First-principles data

BPSe4 (space group I222) was studied in r2SCAN+rVV10, where its 50 K vibrational entropy equals 33.6 J/(mol K), its 100 K vibrational entropy equals 77.4 J/(mol K), its 200 K vibrational entropy equals 142.8 J/(mol K), its 298 K vibrational entropy equals 190.2 J/(mol K), its 600 K vibrational entropy equals 285.6 J/(mol K) and its 1000 K vibrational entropy equals 359.4 J/(mol K).